Simulation summary

| compound | symmetry | method | thermal expansion coefficient along the a axis at 300 K [×10⁻⁶ K⁻¹] | b-axis CTE at 300 K [×10⁻⁶ K⁻¹] | c-axis CTE at 300 K [×10⁻⁶ K⁻¹] |
|---|---|---|---|---|---|
| La5Sn3 | P63/mcm | r2SCAN | 5.8 | 5.8 | 17.9 |
| orthorhombic copper niobate | - | r2SCAN | 8.1 | 2.5 | 8.5 |